DFT results

## intermetallic ScRhPdBi [No. 216]
r2SCAN results
energy above hull: 141 meV/atom
cohesive energy: 4.57 eV/atom
states at Fermi level: 0.57 per eV per atom
unenhanced Sommerfeld coefficient: 5.32 mJ/(mol K²)
density: 10.6 g/cm³
formation energy with spin-orbit coupling: -0.556 eV/atom

## intermetallic CaPdIn [No. 62]
r2SCAN results
energy above hull: 0.0 meV/atom
cohesive energy: 3.63 eV/atom
states at Fermi level: 0.44 per eV per atom
unenhanced Sommerfeld coefficient: 3.09 mJ/(mol K²)
density: 6.39 g/cm³

## intermetallic Cr2MnCo [No. 47]
r2SCAN results
energy above hull: 83 meV/atom
cohesive energy: 3.74 eV/atom
states at Fermi level: 0.46 per eV per atom
unenhanced Sommerfeld coefficient: 4.32 mJ/(mol K²)
density: 7.32 g/cm³

## LaZnGe (lanthanum zinc germanide) [No. 194]
r2SCAN results
energy above hull: 0.0 meV/atom
cohesive energy: 3.90 eV/atom
states at Fermi level: 0.33 per eV per atom
unenhanced Sommerfeld coefficient: 2.31 mJ/(mol K²)
density: 6.62 g/cm³

## Zr4CoNiSb2 [Pm]
r2SCAN results
energy above hull: 70 meV/atom
cohesive energy: 5.27 eV/atom
states at Fermi level: 0.52 per eV per atom
unenhanced Sommerfeld coefficient: 9.76 mJ/(mol K²)
density: 7.58 g/cm³
formation energy with spin-orbit coupling: -0.620 eV/atom

## intermetallic Ta6WAl [No. 200]
r2SCAN results
energy above hull: 40 meV/atom
cohesive energy: 7.52 eV/atom
states at Fermi level: 0.83 per eV per atom
unenhanced Sommerfeld coefficient: 15.68 mJ/(mol K²)
density: 15.37 g/cm³
formation energy with spin-orbit coupling: -0.107 eV/atom

## GaZrSe [I4/mmm]
r2SCAN results
energy above hull: 48 meV/atom
cohesive energy: 4.75 eV/atom
states at Fermi level: 0.40 per eV per atom
unenhanced Sommerfeld coefficient: 2.82 mJ/(mol K²)
density: 6.91 g/cm³

## intermetallic ZrPt5 [No. 65]
r2SCAN results
energy above hull: 13 meV/atom
cohesive energy: 6.44 eV/atom
states at Fermi level: 0.65 per eV per atom
unenhanced Sommerfeld coefficient: 9.18 mJ/(mol K²)
density: 18.45 g/cm³
formation energy with spin-orbit coupling: -0.731 eV/atom

## intermetallic SrNiAl4 [No. 51]
r2SCAN results
energy above hull: 15 meV/atom
cohesive energy: 3.89 eV/atom
states at Fermi level: 0.27 per eV per atom
unenhanced Sommerfeld coefficient: 3.90 mJ/(mol K²)
density: 3.69 g/cm³

## intermetallic Ba2Zn3Ga5 [No. 72]
r2SCAN results
energy above hull: 20 meV/atom
cohesive energy: 2.68 eV/atom
states at Fermi level: 0.35 per eV per atom
unenhanced Sommerfeld coefficient: 8.2 mJ/(mol K²)
density: 6.19 g/cm³

## Sc3MoC3 (scandium molybdenum carbide) [No. 63]
r2SCAN results
energy above hull: 50 meV/atom
cohesive energy: 6.33 eV/atom
states at Fermi level: 0.53 per eV per atom
unenhanced Sommerfeld coefficient: 8.82 mJ/(mol K²)
density: 4.51 g/cm³

## SrCeNi2P2 (strontium cerium nickel phosphide) [No. 164]
r2SCAN results
energy above hull: 9 meV/atom
cohesive energy: 4.77 eV/atom
states at Fermi level: 0.97 per eV per atom
unenhanced Sommerfeld coefficient: 13.68 mJ/(mol K²)
density: 6.00 g/cm³

## Y2AgSe [R-3m]
r2SCAN+rVV10 results
energy above hull: 93 meV/atom
cohesive energy: 4.74 eV/atom
states at Fermi level: 0.62 per eV per atom
unenhanced Sommerfeld coefficient: 5.88 mJ/(mol K²)
density: 6.06 g/cm³

## Cr3Ni [Pm-3n]
r2SCAN results
energy above hull: 133 meV/atom
cohesive energy: 3.65 eV/atom
states at Fermi level: 0.62 per eV per atom
unenhanced Sommerfeld coefficient: 5.88 mJ/(mol K²)
density: 7.31 g/cm³

## Ge5Te6 [No. 166]
r2SCAN+rVV10 results
energy above hull: 24 meV/atom
cohesive energy: 3.25 eV/atom
states at Fermi level: 0.50 per eV per atom
unenhanced Sommerfeld coefficient: 13.0 mJ/(mol K²)
density: 6.31 g/cm³
formation energy with spin-orbit coupling: -0.037 eV/atom

## intermetallic ZrIr4Ga3 [No. 123]
r2SCAN results
energy above hull: 43 meV/atom
cohesive energy: 5.98 eV/atom
states at Fermi level: 0.29 per eV per atom
unenhanced Sommerfeld coefficient: 5.52 mJ/(mol K²)
density: 14.98 g/cm³
formation energy with spin-orbit coupling: -0.616 eV/atom